Simulation summary

rhombohedral NaAcPo2 (No. 166)
functional: r²SCAN+rVV10
isochoric molar heat capacity at 50 K: 64.8 J/(mol K)
isochoric molar heat capacity at 100 K: 88.4 J/(mol K)
isochoric molar heat capacity at 200 K: 96.8 J/(mol K)
isochoric molar heat capacity at 298 K: 98.4 J/(mol K)
isochoric molar heat capacity at 600 K: 99.6 J/(mol K)
isochoric molar heat capacity at 1000 K: 99.6 J/(mol K)

hexagonal Sc3AsTe3 (No. 176)
functional: r²SCAN+rVV10
isochoric molar heat capacity at 50 K: 60.9 J/(mol K)
isochoric molar heat capacity at 100 K: 120.4 J/(mol K)
isochoric molar heat capacity at 200 K: 156.8 J/(mol K)
isochoric molar heat capacity at 298 K: 166.6 J/(mol K)
isochoric molar heat capacity at 600 K: 172.2 J/(mol K)
isochoric molar heat capacity at 1000 K: 173.6 J/(mol K)

Sc3Zn2Si3 (Cmcm)
functional: r2SCAN
energy above the convex hull: 56 meV/atom
atomisation energy per atom: 4.24 eV per atom
electronic DOS g(EF): 0.49 per eV per atom
unenhanced Sommerfeld coefficient γ: 9.12 mJ/(mol K²)
density ρ: 4.29 g/cm^3

orthorhombic BaAu2SiSe4 (No. 23)
functional: r²SCAN+rVV10
50 K vibrational entropy: 73.6 J/(mol K)
100 K vibrational entropy: 155.2 J/(mol K)
200 K vibrational entropy: 266.4 J/(mol K)
298 K vibrational entropy: 339.2 J/(mol K)
600 K vibrational entropy: 473.6 J/(mol K)
1000 K vibrational entropy: 575.2 J/(mol K)

Ca2YCu4Ge4 (Immm)
functional: r2SCAN
energy above the convex hull: 30 meV/atom
atomisation energy per atom: 4.09 eV per atom
electronic DOS g(EF): 0.40 per eV per atom
unenhanced Sommerfeld coefficient γ: 10.3 mJ/(mol K²)
density ρ: 6.06 g/cm^3

monoclinic BaIr2Ge2 (No. 14)
functional: r2SCAN
energy above the convex hull: 0.0 meV/atom
atomisation energy per atom: 5.51 eV per atom
electronic DOS g(EF): 0.34 per eV per atom
unenhanced Sommerfeld coefficient γ: 4.00 mJ/(mol K²)
density ρ: 10.09 g/cm^3
energy of formation including the spin-orbit interaction: -0.682 eV per atom

rhombohedral YScAs2 (No. 166)
functional: PBEsol
absolute entropy at 298.15 K: 127.32 J/(mol K)

Eu2O2S (P-3m1)
functional: r2SCAN
energy above the convex hull: 0.0 meV/atom
atomisation energy per atom: 5.44 eV per atom
electronic DOS g(EF): 0.55 per eV per atom
unenhanced Sommerfeld coefficient γ: 6.45 mJ/(mol K²)
density ρ: 6.95 g/cm^3
lab value: density 7.04 g/cm³ (hexagonal)